compound  symmetry  system  functional  ⟨mh*⟩ (HSE06) [m0]
CoSbSe  P213  carriers: both  HSE06 with spin-orbit coupling where it matters, averaged at 300 K, over all directions  0.36